Computed values

Within r²SCAN with HSE06 band edges, the V_{Ba} defect in Ba2Bi2O7 (space group No. 74) (site 4c at 0.25 0.25 0.25) is found to have a transition level ε(2+/+) measured from the VBM of 1.16 eV and a transition level ε(2+/+) measured down from the CBM of 0.28 eV. The Ca_{i} defect in lakargiite (CaZrO3) (in the growth that favours it most) was studied in r²SCAN with HSE06 band edges, where its defect formation energy of the +2 charge state for E_F at the valence band edge equals -4.49 eV. Within r²SCAN, the As_{Si}-V_{Si} complex in alpha-quartz SiO2 (space group No. 154) (remark: As_Si–v_Si(-1) has rearranged away from the named sites; the host may rearrange around As_Si–v_Si(-1); As_Si–v_Si(-3) may not be converged) is found to have a transition level ε(-/3-) measured from the VBM of 4.18 eV. Ge on Zr's site next to Ge on Zr's site in monoclinic ZrO2 (space group P21/c) was studied in HSE, where its association energy (Ge_{Zr}⁰ + Ge_{Zr}⁺ → (Ge_{Zr}-Ge_{Zr})⁺, energy cost of separating the pair) equals 0.56 eV, its association energy (Ge_{Zr}⁰ + Ge_{Zr}⁰ → (Ge_{Zr}-Ge_{Zr})⁰, energy cost of separating the pair) equals 0.41 eV, its association energy (Ge_{Zr}²⁻ + Ge_{Zr}⁰ → (Ge_{Zr}-Ge_{Zr})²⁻, energy cost of separating the pair) equals 0.42 eV and its association energy (Ge_{Zr}²⁻ + Ge_{Zr}²⁻ → (Ge_{Zr}-Ge_{Zr})⁴⁻, energy cost of separating the pair) equals -0.39 eV.